Calculated properties

According to r²SCAN, Fe5Co8Ge3 in Pm-3m has a D_calc of 8.67 g/cm3, an atomisation energy per atom of 4.75 eV atom⁻¹ and a density of states at the Fermi level of 0.186 per eV per atom.
At the r²SCAN+rVV10 level, Th2Sb2AsS in P21/m shows a D_calc of 8.77 g/cm3, a formation energy with respect to competing phases of -16 meV per atom, an atomisation energy per atom of 5.49 eV atom⁻¹ and a density of states at the Fermi level of 0.25 per eV per atom.
At the r²SCAN level, RbKMn2As2 in P4mm shows a D_calc of 4.10 g/cm3 and an atomisation energy per atom of 2.97 eV atom⁻¹.
At the GGA-PBE level, FeRuSi2 in #225 shows a D_calc of 7.55 g/cm3, a formation energy with respect to competing phases of 72 meV per atom, an atomisation energy per atom of 5.70 eV atom⁻¹ and a density of states at the Fermi level of 0.13 per eV per atom.